Simulation summary

MgAl (space group C2/m)
functional: DFT-PBEsol
unit cell volume: 152.7 Å³
number of atoms in the cell: 8